Simulation summary

formula  space group  functional  remark  ⟨dNN⟩ for F [angstrom]
RbAsCl₃F  P1  PBEsol  doubtful  1.764